DFT results

We ran DFT-r2SCAN on the (311) surface plane of C15 W2Hf and found that its surface energy per unit area is 3.23 J/m^2.
When Pt2Ta (#63) is calculated with DFT-r2SCAN (remark: without LO-TO splitting), the highest phonon wavenumber at q = 0 (without LO–TO splitting) is 181 cm^-1.
When MnMgP (#62) is calculated with DFT-r2SCAN, the ρλ figure of merit along the worst transport axis is 45.9 ×10⁻¹⁶ Ω m².
We ran DD-RSH-CAM on Si at an interstitial site (Si_i) in hexagonal BN and found that its (2+/1+) defect level above the top of the valence band is 2.62 eV, its (2+/1+) defect level below the bottom of the conduction band is 4.11 eV, its (1+/0) defect level above the top of the valence band is 3.32 eV, its (1+/0) defect level below the bottom of the conduction band is 3.42 eV, its (0/1-) defect level above the top of the valence band is 4.55 eV and its (0/1-) defect level below the bottom of the conduction band is 2.19 eV.
We ran Boltzmann equation in r2SCAN on RhZnLa3S7 (#173) and found that its wave-like tunneling fraction of the lattice thermal conductivity at 300 K from the Boltzmann transport equation with r2SCAN is 9.85 %, its maximum-to-minimum directional phonon thermal conductivity ratio at 300 K from the r²SCAN functional is 2.87, its κ_lat along the lowest-conductivity axis (T = 300 K, r²SCAN) is 1.20 W/(m K), its mean phonon Γ/ω (r2SCAN, 300 K) is 1.7 % and its κl,avg (300 K, phonon BTE, r2SCAN) is 1.95 W/(m K).
We ran DFT-r2SCAN on AgMgInF6 (P42nm) (remark: without LO-TO splitting) and found that its highest phonon wavenumber at q = 0 (without LO–TO splitting) is 544 cm^-1.
We ran DFT-PBEsol on TiZrGe2As2 (P4mm) (remark: without LO-TO splitting) and found that its highest phonon wavenumber at q = 0 (without LO–TO splitting) is 269 cm^-1.
When GdBaCl5 (#15) is calculated with r2SCAN+rVV10, the r.m.s. amplitude of vibration of barium parallel to the a axis at 298 K is 0.117 Å, the rms vibrational amplitude of Ba in the b direction at 298 K is 0.115 Å, the rms thermal displacement of Ba atoms parallel to c at 298 K is 0.139 Å, the r.m.s. amplitude of vibration of gadolinium parallel to the a axis at 298 K is 0.105 Å, the rms vibrational amplitude of Gd in the b direction at 298 K is 0.096 Å and the rms thermal displacement of Gd atoms parallel to c at 298 K is 0.096 Å.